Ta3W3Re2C5N3 (Pmm2) by DFT-r2SCAN → unit cell volume 166.9 Å³, number of formula units Z 1
Ag3Ge (Pm-3m) by DFT-PBEsol → cell volume (4 atoms) 67.21 Å³, volume per atom 16.80 Å³